Simulation summary

Within PBE, CO₂ phase V is found to have a unit cell volume (12 atoms) of 93.78 Å³.
MgRh₆Ga₅ (space group Immm) was studied in r2SCAN, where its unit cell volume equals 326.9 Å³, its number of formula units Z equals 2 and its volume per atom equals 13.62 Å³.
GeO₂ (space group Pbca) was studied in PET-MAD-S 1.6 (machine-learned potential), where its unit-cell volume equals 232.1 Å³ and its number of formula units Z equals 8.
Within PBE, Ti4Nb2C3N3 (space group Pm) is found to have a unit cell volume of 124.6 Å³ and a number of formula units Z of 1.
Within PBEsol, CaF2-type NiSi₂ is found to have a unit-cell volume (Z = 4) of 156.6 Å³.
Cr₃Ni₃Pd (space group P4/mmm) was studied in r2SCAN, where its unit cell volume (Z = 2) equals 173.5 Å³ and its volume per atom equals 12.39 Å³.
BaSrIr (space group F4̄3m) was studied in r²SCAN+rVV10, where its cell volume V equals 385.8 Å³, its number of formula units Z equals 4 and its volume per atom equals 32.15 Å³.
Hf₆Ga₂N (space group P3̄m1) was studied in TM, where its conventional cell volume (9 atoms) equals 160.6 Å³.